Compound; Symmetry; expt.; Method; Remark; Result
K2BaMo2O8 (potassium barium molybdenum oxide); No. 166; -; r2SCAN; has imaginary modes; "high-frequency dielectric constant 2.94; real part of the refractive index 1.71; birefringence Δn 0.053; reflectivity below the band gap 0.069; electronic polarizability αe 20.9 Å³ per formula unit; largest ωLO among the polar modes 925 cm^-1"
VSiF6; No. 148; -; HSE06; -; "high-frequency dielectric constant 2.07; real part of the refractive index 1.44; birefringence Δn 0.006; reflectivity below the band gap 0.032; electronic polarizability αe 5.77 Å³ per formula unit"
Ti2Pt2InSb (titanium platinum indium antimonide); No. 122; -; r2SCAN; -; "high-frequency dielectric constant 19.2; ionic permittivity 5.79; real part of the refractive index 4.38; birefringence Δn 0.001; reflectivity below the band gap 0.394; electronic polarizability αe 24.3 Å³ per formula unit"
Ca3MgTe4 (calcium magnesium telluride); No. 65; -; HSE06; -; "high-frequency dielectric constant 6.23; real part of the refractive index 2.50; birefringence Δn 0.005; reflectivity below the band gap 0.183; electronic polarizability αe 37.0 Å³ per formula unit"
LaGaZrO5 (lanthanum gallium zirconium oxide); No. 15; -; HSE06; -; "high-frequency dielectric constant 3.81; real part of the refractive index 1.95; birefringence Δn 0.075; reflectivity below the band gap 0.104; electronic polarizability αe 12.9 Å³ per formula unit"
PrAlO3 (praseodymium aluminum oxide); No. 167; -; r2SCAN; -; "high-frequency dielectric constant 4.30; ionic permittivity 19.3; real part of the refractive index 2.07; birefringence Δn 0.022; reflectivity below the band gap 0.122; electronic polarizability αe 6.72 Å³ per formula unit"
Mg-Ti-Rh-Al compound MgTiRhAl; No. 216; -; r2SCAN; -; "high-frequency dielectric constant 21.5; ionic permittivity 18.2; real part of the refractive index 4.64; birefringence Δn 0.000; reflectivity below the band gap 0.417; electronic polarizability αe 12.6 Å³ per formula unit"
Mg3In2S6 (magnesium indium sulfide); No. 146; -; HSE06; -; "high-frequency dielectric constant 4.39; real part of the refractive index 2.09; birefringence Δn 0.000; reflectivity below the band gap 0.125; electronic polarizability αe 33.9 Å³ per formula unit"
alpha-MgCl2; -; refractive index = 1.59 (298 K); r2SCAN and r2SCAN+rVV10; -; "high-frequency dielectric constant 2.76; ionic permittivity 2.43; real part of the refractive index 1.66; birefringence Δn 0.067; reflectivity below the band gap 0.062; electronic polarizability αe 5.86 Å³ per formula unit"
Mg2InWO6 (magnesium indium tungsten oxide); No. 1; -; r2SCAN+U and HSE06; -; "high-frequency dielectric constant 4.26; ionic permittivity 10.8; real part of the refractive index 2.06; birefringence Δn 0.048; reflectivity below the band gap 0.120; electronic polarizability αe 13.9 Å³ per formula unit"
ScInCrF6; C2; -; r2SCAN+U and HSE06; -; "high-frequency dielectric constant 2.43; ionic permittivity 8.17; real part of the refractive index 1.56; birefringence Δn 0.014; reflectivity below the band gap 0.048; electronic polarizability αe 12.3 Å³ per formula unit"
Ag3AsS4; No. 218; -; r2SCAN; has imaginary modes; "high-frequency dielectric constant 7.44; ionic permittivity 6.27; real part of the refractive index 2.73; birefringence Δn 0.000; reflectivity below the band gap 0.215; electronic polarizability αe 28.2 Å³ per formula unit"
Cd3BeO4 (cadmium beryllium oxide); No. 31; -; HSE06; -; "high-frequency dielectric constant 4.27; real part of the refractive index 2.07; birefringence Δn 0.015; reflectivity below the band gap 0.121; electronic polarizability αe 13.1 Å³ per formula unit"
Ba3BP3O12; No. 73; -; HSE06; -; "high-frequency dielectric constant 2.61; real part of the refractive index 1.62; birefringence Δn 0.030; reflectivity below the band gap 0.056; electronic polarizability αe 23.7 Å³ per formula unit"
SrAuO2 (strontium gold oxide); No. 12; -; HSE06; -; "high-frequency dielectric constant 5.18; real part of the refractive index 2.28; birefringence Δn 0.405; reflectivity below the band gap 0.152; electronic polarizability αe 8.79 Å³ per formula unit"
CdSiN2; I-42d; -; r2SCAN; -; "high-frequency dielectric constant 5.35; ionic permittivity 5.67; real part of the refractive index 2.31; birefringence Δn 0.063; reflectivity below the band gap 0.157; electronic polarizability αe 6.65 Å³ per formula unit"